Compound; Symmetry; Functional; Remark; Result
KTlPdBr4; Pmmm, #47; r²SCAN + spin-orbit coupling; -; "VB spin splitting 0.00 meV; k-linear spin-splitting coefficient of the valence band 0.00 eV Å; conduction-electron spin splitting 0.00 meV; spin-splitting strength α in the conduction band 0.00 eV Å"
film of PtCoO2(01-12) (R-3m) on bismuth oxyselenide (101) (I4/mmm); -; r²SCAN+rVV10; -; "shortest interfacial contact distance 1.93 Å; interfacial dipole 0.854 eV"
CaMgCo2F8; Cmmm, #65; r²SCAN+U; -; "cobalt 3d occupation number per atom 7.1; DOS-weighted average of E − E_VBM over occupied Co 3d states -2.12 eV; fluorine 2p occupation number per atom 5.8; DOS-weighted average of E − E_VBM over occupied F 2p states -3.81 eV"
BiGaO3/BaxCa1−xGeO3 (x = 0.5) heterostructure, pseudomorphic on Ba0.5Ca0.5GeO3(001); -; a dielectric-dependent hybrid + spin-orbit coupling; this method failed a lab check: barrier for electrons; conduction band offset E_c(Ba0.5Ca0.5GeO3) − E_c(BiGaO3) -2.180 eV